Simulation summary

When Ga2SiSe (space group I-42d) is calculated with DFT-HSE06, the unit cell volume is 373.9 Å³, the number of formula units Z is 4 and the volume per atom is 23.37 Å³. When Cr2B (space group I4/mcm) is calculated with DFT-r2SCAN, the cell volume V (12 atoms) is 110.9 Å³ and the volume per atom is 9.240 Å³. We ran r2SCAN+D4 on ZrRhBi (space group F-43m) and found that its unit cell volume (Z = 4) is 260.9 Å³. We ran DFT-PBEsol on Ti2W2N3 (space group I4/mmm) and found that its unit cell volume (14 atoms) is 147.0 Å³. When WHf4C5 (space group R3m) is calculated with PET-OMAD-S (machine-learned potential), the cell volume V (hexagonal axes) is 445.7 Å³ and the number of atoms in the cell is 30. We ran DFT-PBE on LiBe(BH4)H2 (space group Cc) and found that its unit-cell volume is 338.0 Å³, its number of atoms in the cell is 36 and its volume per atom is 9.390 Å³. We ran DFT-r2SCAN on MgMo2N3 (space group P63/mmc) and found that its unit cell volume (12 atoms) is 117.8 Å³ and its volume per atom is 9.820 Å³. We ran MACE-MPA-0 (machine-learned potential) on ordered Ga0.5Al0.5As (space group P-3m1) and found that its volume of the unit cell (4 atoms) is 76.58 Å³. We ran PET-MAD-S 1.6 (machine-learned potential) on SrRhBi (space group P21/m) and found that its volume of the conventional unit cell (6 atoms) is 181.2 Å³. We ran DFT-PBE on Si5Ge3 (space group P-43m) and found that its unit-cell volume is 173.4 Å³, its number of formula units Z is 1 and its volume per atom is 21.68 Å³. We ran DFT-r2SCAN on ZnCd2WN4 (space group Pc) and found that its conventional cell volume is 228.5 Å³ and its number of atoms in the cell is 16. When TiSnS3Se (space group P3m1) is calculated with DFT (LDA), the cell volume is 121.6 Å³, the number of atoms in the cell is 6 and the volume per atom is 20.27 Å³.